DFT results

Compound, System, Theory, Remark, Result
tetradymite (Bi2Te2S), (0001) surface, band alignment in G0W0 (on r2SCAN's bands), -, "surface G0W0 ionization potential 5.61 eV; surface EA (G0W0) 4.92 eV; Ev(CdTe) − Ev (G0W0, lowest-energy facet) -0.68 eV; minimum carrier injection barrier from CdTe in G0W0 -0.68 eV; G0W0 conduction band offset relative to CdTe for the most stable surface -0.43 eV"
(0001)-oriented alpha-Ge3N4 surface, -, band alignment in G0W0 (on r2SCAN's bands), about 0.3 eV less on a face of like energy, surface G0W0 ionization potential 8.02 eV; surface EA (G0W0) 3.87 eV; depth of the G₀W₀ valence band maximum below the water oxidation level at pH 7 2.76 eV